DFT results

B2NSb (P3m1)
functional: LDA
cell volume V: 45.62 Å³
number of formula units Z: 1
volume per atom: 11.40 Å³

tetragonal CaCu2Si2 (I4/mmm, #139)
functional: r2SCAN
volume of the conventional unit cell: 160.6 Å³
number of formula units Z: 2
volume per atom: 16.06 Å³

Sr3As2 (Cmcm)
functional: r2SCAN
cell volume (20 atoms): 682.6 Å³
volume per atom: 34.13 Å³

tetragonal HfSeI (P42/mmc, #131)
functional: r2SCAN+rVV10
cell volume V (Z = 4): 325.9 Å³

W2GeSiO8 (Cmm2)
functional: MACE-MPA-0 (machine-learned potential)
cell volume V: 253.1 Å³
number of formula units Z: 2

SnSiGeO6 (P1)
functional: MACE-MPA-0 (machine-learned potential)
unit-cell volume: 137.4 Å³
number of atoms in the cell: 9

orthorhombic LuSi (Cmcm, #63)
functional: vdW-DF3-opt2
unit cell volume: 157.5 Å³
number of formula units Z: 4

hexagonal Y3Co4Al12 (P63/mmc, #194)
functional: r2SCAN
unit cell volume: 591.7 Å³
number of atoms in the cell: 38

Y2PS (P4/mmm)
functional: PET-OMAD-S (machine-learned potential)
conventional cell volume (4 atoms): 84.69 Å³

tetragonal AgCo2SbTe4 (I-42m, #121)
functional: r2SCAN
unit cell volume (16 atoms): 445.0 Å³

orthorhombic LaRu2RhB2 (Cmmm, #65)
functional: r2SCAN
volume of the unit cell: 162.6 Å³
number of formula units Z: 2

tetragonal AgHg2InTe4 (I-42m, #121)
functional: HSEsol
unit cell volume: 534.2 Å³
number of formula units Z: 2

Ga2S2Se (I41md)
functional: PBEsol
cell volume V: 488.4 Å³
number of formula units Z: 4

cubic TlAg (Pm-3m, #221)
functional: MACE-MPA-0 (machine-learned potential)
unit cell volume (2 atoms): 47.51 Å³
volume per atom: 23.75 Å³

V3CrC4 (P4/mmm)
functional: PBEsol
unit cell volume: 68.64 Å³
number of formula units Z: 1
volume per atom: 8.581 Å³

hexagonal Ni2Ga2Ge (P63/mmc, #194)
functional: r2SCAN
cell volume: 144.5 Å³
number of atoms in the cell: 10